First-principles data

compound, space group, system, theory, remark, calculated band gap Eg [eV]
Rb2NiBr5, I4mm, on the lattice of Cs2NiBr5, LDA, doubtful: the gap is so narrow that the bands may be crossed or inverted, 0.06